Simulation summary

With DFT-r2SCAN, we obtain for Hf2Pd3Pt (space group P4mm) a shear modulus of elasticity of 48.8 GPa, a Young's modulus E of 134 GPa, a Poisson's coefficient ν of 0.38, a volumetric mass density of 14.3 g cm⁻³, a bulk modulus of elasticity of 180 GPa and a universal anisotropy index A^U of 4.3.